{"compound": "L21 InCu2Gd", "method": "PET-OMat-S (machine-learned potential)", "lowest optical phonon at the zone centre (negative if imaginary) [cm⁻¹]": 99.34}
{"compound": "CaO(100)/Cu2ZnGeS4(001) heterojunction", "method": "r²SCAN+rVV10 with HSE06 band edges", "valence offset (film less substrate) [eV]": -1.31, "conduction offset (film less substrate) [eV]": 2.34}
{"compound": "Pd4SrB", "space_group": "No. 62", "method": "r2SCAN", "electron phonon coupling lambda": 0.20, "three lowest branches share of lambda [%]": 12, "superconducting temperature [K]": 0.00, "superconducting temperature anisotropic [K]": 0.00, "Sommerfeld coefficient with phonon enhancement [mJ/(K² mol of formula units)]": 4.4, "states of both spins at Fermi level [per eV per atom]": 0.26}
{"compound": "Mo8PdBa23O48", "space_group": "No. 83", "method": "r²SCANh", "theoretical band gap [eV]": 1.43}
{"compound": "GdNaCl4", "space_group": "No. 2", "method": "HSE06", "electronic permittivity": 2.97, "refractive index": 1.72, "birefringence": 0.058, "reflectance below the gap": 0.070, "electronic polarisability [Å³ per formula unit]": 14.1}
{"compound": "Zn3AuPdIrZr3", "space_group": "No. 174", "method": "r2SCAN", "bulk modulus [GPa]": 144}
{"compound": "Fe2FrS3", "space_group": "No. 63", "method": "r²SCAN+rVV10", "hole mass (along c) [m_e]": 4.0, "hole mass (along a) [m_e]": 11, "hole mass (along b) [m_e]": 22}
{"compound": "ThRb3Br7", "space_group": "No. 8", "method": "r²SCAN+rVV10", "band centre from the valence band top (filled shells, Br 4p) [eV]": -1.59}